Calculated properties

1. Ag1 Sb1 Sn2 (R-3m): PBEsol ρ × λ (directional average) 10.82 10⁻¹⁶ Ω m², product of resistivity and electron mean free path in the ab plane 11.65 10⁻¹⁶ Ω m², ρ_0λ along c 9.475 10⁻¹⁶ Ω m², VRH Poisson's ratio 0.371, longitudinal wave speed c_L in a polycrystal 3.346 km s⁻¹, shear sound speed (polycrystalline) 1.515 km s⁻¹